We ran r²SCAN on the Ba-Mg-Zn compound Ba2Mg2Zn3 [C2/m] and found that its R at λ = 450 nm is 62 %, its R at λ = 550 nm is 64 %, its R at λ = 633 nm is 63 % and its R at λ = 650 nm is 63 %.

When phosphorus on the silicon site in thortveitite-type Lu2Si2O7 is calculated with r2SCAN with HSE06 band edges, the charge-state transition level (1+/1−) referenced to the VBM is 5.29 eV and the charge-state transition level (1+/1−) under the CBM is 1.25 eV.

We ran r2SCAN+rVV10 on CoAl(110) in contact with Ti-terminated Ti5Si3(0001) and found that its interfacial work of separation is 3.00 J/m2, its work of adhesion Wad (at most 2γ_metal) is 3.00 J/m2, its Young's contact angle is 83 ° and its interfacial spacing d is 1.75 Å.

We ran r2SCAN+U on chromium tin oxide (CrSnO2) [P6_3/mmc] (T = 300 K) (remark: metallic, and in good metals electrons carry most of the heat; the lattice part leaves out scattering by electrons, so may be too high) and found that its κL,a is 32 W/(m·K), its κL along b is 32 W/(m·K) and its lattice thermal conductivity κl in the c direction is 15 W/(m·K).

We ran r²SCAN on KCuAlF6 [Pnma] (remark: elastically unstable) and found that its mass per unit volume is 3.56 g cm⁻³.

We ran r2SCAN+SOC on a neutral Ti-on-In antisite in Ti3Rh2In3 [P-62m] (24-atom cell, from the pure elements) and found that its E_f is 0.86 eV.

We ran HSE06 on Hf on Sr's site in tetragonal SrHfO3 [I4/mcm] (remark: The perfect crystal gains by a distortion that a defect or a carrier set off in another calculation, so it is probably unstable at 0 K, and these numbers are for the undistorted form) and found that its charge-state transition level (1−/2−) referenced to the VBM is 5.43 eV and its charge-state transition level (1−/2−) under the CBM is 0.30 eV.

When gadolinium indium oxide (Gd3InO6) [Cmc2_1] is calculated with r²SCAN, the average electron effective mass is 0.50 mₑ.

When Sc6MoAs2 [P-62m] is calculated with r²SCAN, the ε1 at 633 nm is -2.4 and the imaginary relative permittivity (2nk) at 633 nm is 22.

When tetragonal AgIn5Se8(001) covered by tetragonal Zn3P2(001) is calculated with r2SCAN+rVV10, the interfacial work of separation is 0.62 J/m2, the shortest interatomic distance across the interface is 2.48 Å and the interface dipole potential is -1.07 eV.

When C6H16Cl2N2O3 [P2_1] is calculated with r2SCAN+rVV10, the K/G is 4.77, the longitudinal wave speed cL is 4.30 km/s, the transverse sound velocity is 1.74 km/s, the mean sound speed is 1.97 km/s, the TD is 275 K and the theoretical minimum κL is 0.95 W/(m·K).

We ran BEEF-vdW on LaGaOSe2 [Pbcm] and found that its E_f is -1.82 eV atom⁻¹.